DFT results

HSE06 gives monoclinic KYbP2O7·2H2O in P2_1/c, No. 14 a calculated minimum direct band gap of 4.78 eV.
r2SCAN gives T′-La2CuO4 in I4/mmm, No. 139 a calculated minimum direct band gap of 0.73 eV.
HSE06 gives orthorhombic Mg2GeS4 in Cmcm, No. 63 a calculated minimum direct band gap of 3.72 eV.
HSE06 gives MoOCl3 in P21/c a calculated minimum direct band gap of 2.71 eV.
r2SCAN predicts that hexagonal BaPdO3 in P6_3mc, No. 186 has a calculated minimum direct band gap of 2.09 eV.
HSE06 gives triclinic LaBN2 in P-1, No. 2 a calculated minimum direct band gap of 3.41 eV and a calculated SOC-corrected band gap of 3.25 eV.
HSE06 predicts that triclinic SrFe(CO3)2 in P-1, No. 2 has a calculated minimum direct band gap of 3.94 eV.
HSE06 gives triclinic SrAl2(P2O7)2 in P-1, No. 2 a calculated minimum direct band gap of 7.32 eV and a calculated SOC-corrected band gap of 7.28 eV.
HSE06 gives trigonal SrAg2TeSe in P3m1, No. 156 a calculated minimum direct band gap of 1.23 eV, a calculated SOC-corrected band gap of 1.00 eV and a calculated direct band gap with SOC of 1.00 eV.
HSE06 gives monoclinic CdTeAt in C2/m, No. 12 a calculated minimum direct band gap of 1.81 eV, a calculated SOC-corrected band gap of 1.33 eV and a calculated direct band gap with SOC of 1.44 eV.
HSE06 gives orthorhombic CsZnTiOF5 in Imma, No. 74 a calculated minimum direct band gap of 4.93 eV and a calculated SOC-corrected band gap of 4.92 eV.
HSE06 predicts that KCuZnTe2 in I-4m2 has a calculated minimum direct band gap of 1.87 eV, a crystallographic density Dx of 5.04 g/cc and an E_compound − E_competing phases of 17 meV atom⁻¹. In the lab, KCuZnTe2 (tetragonal, I4/mmm) shows a density of 5.172 g/cm³ (X-ray density).
r2SCAN+rVV10 gives monoclinic Tl3U2PuTe6 in C2/m, No. 12 a calculated minimum direct band gap of 0.19 eV.
HSE06 predicts that monoclinic GaH2P3O10 in P2_1/c, No. 14 has a calculated minimum direct band gap of 7.40 eV and a calculated SOC-corrected band gap of 7.39 eV.
HSE06 gives orthorhombic Ca2LuInTe4 in Cmmm, No. 65 a calculated minimum direct band gap of 1.58 eV.
HSE06 predicts that K3PaNp2O9 in P-3m1 has a calculated minimum direct band gap of 2.99 eV.
HSE06 gives monoclinic C14H22O4 in P2_1, No. 4 a calculated minimum direct band gap of 7.28 eV and a calculated SOC-corrected band gap of 7.25 eV.
HSE06 predicts that monoclinic C2H6N2O2 in P2_1/c, No. 14 has a calculated minimum direct band gap of 6.48 eV and a calculated SOC-corrected band gap of 6.48 eV.
HSE06 predicts that monoclinic Ca3MoO6 in P2_1/c, No. 14 has a calculated minimum direct band gap of 4.12 eV, a calculated SOC-corrected band gap of 3.89 eV, a crystallographic density Dx of 4.06 g/cc and an E_compound − E_competing phases of 21 meV atom⁻¹.
PBE0 gives orthorhombic K3SbS4 in Cmc2_1, No. 36 a calculated minimum direct band gap of 4.16 eV.
HSE06 gives corundum-type Mg4Ta2O9 in P-3c1, No. 165 a calculated minimum direct band gap of 5.98 eV.
HSE06 predicts that monoclinic RaYbF5 in C2/c, No. 15 has a calculated minimum direct band gap of 6.46 eV.
HSE06 predicts that trigonal Rb3SrCd2Cl9 in P-3m1, No. 164 has a calculated minimum direct band gap of 4.67 eV and a calculated SOC-corrected band gap of 4.64 eV.
HSE06 gives rhombohedral ScH2Cl in R-3m, No. 166 a calculated minimum direct band gap of 0.92 eV and a calculated SOC-corrected band gap of 0.75 eV.